[HSE06+D3] Na2PtTe2 (Immm, orthorhombic): conventional cell volume = 283.5 Å³, number of formula units Z = 2, volume per atom = 28.35 Å³
[PET-OMat-S (machine-learned potential)] W5Co (Cmmm, orthorhombic): unit-cell volume (12 atoms) = 184.6 Å³, volume per atom = 15.39 Å³
[HSE] Ba2Cu(AsO4)2 (C2/m, monoclinic): unit cell volume (26 atoms) = 451.6 Å³
[PET-MAD-S 1.6 (machine-learned potential)] NaGaF4 (Cmcm, orthorhombic): cell volume V = 309.1 Å³, number of formula units Z = 4
[GGA-PBEsol] Nb4C5 (I4/m, tetragonal): conventional cell volume = 213.3 Å³, number of formula units Z = 2
[HSE06+D3] RbKLiAlAs2 (Cmce, orthorhombic): cell volume V = 1136 Å³, number of atoms in the cell = 48, volume per atom = 23.66 Å³
[GGA-PBE] LiScS2 (P3m1, trigonal): unit-cell volume = 272.0 Å³, number of formula units Z = 3
[r2SCAN+U] Ba3MnO4 (Immm): volume of the unit cell (Z = 4) = 670.1 Å³
[PET-MAD-S 1.6+D3(BJ) (machine-learned potential)] AgBSe2 (I-42d, tetragonal): cell volume V = 300.3 Å³, number of atoms in the cell = 16
[PBE+D3(BJ)] HfSn3S5Se3 (Pm, monoclinic): unit cell volume = 283.6 Å³, number of atoms in the cell = 12, volume per atom = 23.63 Å³
[OFR2] BaPbSc4O8 (F-43m): volume of the unit cell (Z = 4) = 813.0 Å³
[r²SCAN] TaFeRuAl (F-43m, cubic): unit-cell volume = 218.1 Å³, number of atoms in the cell = 16
[r²SCAN] HfPtSi (P-62m): volume of the unit cell = 144.8 Å³, number of atoms in the cell = 9
[r2SCAN+rVV10] BaIn3Sn2 (P-3m1, trigonal): conventional cell volume = 176.3 Å³, number of atoms in the cell = 6
[GGA-PBEsol] SnGeO4 (I41md, tetragonal): unit cell volume = 259.7 Å³, number of atoms in the cell = 24
[r²SCAN] TiV15O24 (P1, triclinic): unit cell volume (40 atoms) = 398.4 Å³, volume per atom = 9.960 Å³
[r2SCAN+U] Mn2PtO6 (P-31m, trigonal): volume of the conventional unit cell = 86.04 Å³, number of atoms in the cell = 9
[r2SCAN+rVV10] NiPtTe2 (P3m1, trigonal): volume of the conventional unit cell (Z = 1) = 89.64 Å³
[r²SCAN] IrCu2Zn2 (C2/c): unit-cell volume (20 atoms) = 257.0 Å³
[GGA-PBEsol] AlGa2PAs2 (Imm2): volume of the unit cell = 262.6 Å³, number of formula units Z = 2, volume per atom = 21.88 Å³
[r2SCAN+U] CuMnNp2O8 (P-1, triclinic): unit cell volume (Z = 2) = 298.1 Å³
[GGA-PBEsol] tellurium(IV) oxide (TeO2) (P212121, orthorhombic): cell volume V = 179.2 Å³, number of atoms in the cell = 12
[PBEsol+D3] CdZn2SeTe2 (I-4m2, tetragonal): unit cell volume = 334.5 Å³, number of atoms in the cell = 12, volume per atom = 27.87 Å³
[SevenNet-l3i5 (machine-learned potential)] antifluorite diiridium phosphide: cell volume V = 175.2 Å³, number of atoms in the cell = 12
[rVV10] PbB2S2OF2 (Cm): volume of the unit cell (Z = 2) = 253.5 Å³, volume per atom = 15.84 Å³
[HSE] Pt4Mg3Al (I4/mmm, tetragonal): unit cell volume = 241.7 Å³, number of atoms in the cell = 16
[HSE] calcium metagermanate (CaGeO3) (R-3m, rhombohedral): cell volume V (hexagonal axes) = 507.6 Å³, number of formula units Z = 9
[GGA-PBEsol] HfZrW2Si2 (Amm2): volume of the unit cell (12 atoms) = 198.1 Å³
[HSE06+D3] C2H7ClN4O4Se (P-1): volume of the unit cell (38 atoms) = 418.4 Å³
[r²SCAN] Na4CdTl3 (P-4m2, tetragonal): unit cell volume = 203.3 Å³, number of formula units Z = 1
[PET-OMat-S (machine-learned potential)] Co6HfSiGe5 (P6mm, hexagonal): unit cell volume (Z = 1) = 169.0 Å³, volume per atom = 13.00 Å³
[GGA-PBEsol] Ti2AgAl5 (P2, monoclinic): unit-cell volume = 129.0 Å³, number of atoms in the cell = 8